{"formula": "MgOsB4", "sg": "Pbam, #55", "xc": "DFT-r2SCAN", "unit cell volume (24 atoms) [Å³]": 227.0}
{"formula": "LaY11In12S36", "sg": "Pm", "xc": "HSE06+D3", "unit cell volume (60 atoms) [Å³]": 1585}
{"formula": "Cd3S2Te", "sg": "P3m1, #156", "xc": "PET-OMat-S (machine-learned potential)", "unit cell volume (6 atoms) [Å³]": 176.0, "volume per atom [Å³]": 29.33}
{"formula": "yttrium chromite", "sg": "R-3c, #167", "xc": "SevenNet-0 (machine-learned potential)", "unit cell volume (hexagonal axes) [Å³]": 342.9, "number of formula units Z": 6}
{"formula": "MgPd5Ag2", "sg": "I4/mmm, #139", "xc": "MS1", "unit cell volume (Z = 2) [Å³]": 245.7}
{"formula": "Na5Li2Hg", "sg": "P4/nmm, #129", "xc": "DFT-r2SCAN", "unit cell volume (16 atoms) [Å³]": 471.5}
{"formula": "B2 ScRu", "sg": "Pm-3m, #221", "xc": "PET-OMAD-S (machine-learned potential)", "unit cell volume [Å³]": 31.68, "number of formula units Z": 1}
{"formula": "Sc6PtS2", "sg": "P-62m, #189", "xc": "DFT-r2SCAN", "unit cell volume [Å³]": 171.4, "number of atoms in the cell": 9}